DFT results

r2SCAN+U gives inverse spinel Ga2MgO4 (Imma) a calculated density of 5.35 g/cc. As measured, Ga2MgO4 (inverse spinel, Fd-3m) has a density of 5.33 g/cm³.

r²SCAN gives tetragonal Ga2IrSc3 (P4/mmm) a N(EF) with SOC of 0.41 per eV per atom.

r²SCAN predicts that Ca2Pt3Al4Ge (P-4m2) has a CIE 1976 lightness of 87, an a* coordinate in CIELAB color space of -5, a CIELAB b* of 8 and a C* value in CIELAB color space of 9.

r²SCAN predicts that YHfGa6 (P4/mmm) has a N(EF) with SOC of 0.26 per eV per atom.